DFT results

According to PBEsol+DMFT, iron distannide (FeSn₂) (space group I4/mcm, tetragonal) (remark: not the ground state) has an electronic heat capacity coefficient γ of 58.77 mJ/(mol K²).
According to PBEsol+DMFT, CdCo₂P₂ (space group I4/mmm, tetragonal) (ε_biax = -0.75% in the (100) plane) has an electronic heat capacity coefficient γ of 12.265 mJ/(mol K²).
According to PBEsol+DMFT, ordered Sr₀.₅Ca₀.₅Ni₄Sn₂ (space group I422, tetragonal) has an electronic heat capacity coefficient γ of 13.503 mJ/(mol K²).
According to PBEsol+DMFT, FeMgIn₃ (space group Pm3̄m, cubic) (remark: not the ground state) has an electronic heat capacity coefficient γ of 11.025 mJ/(mol K²).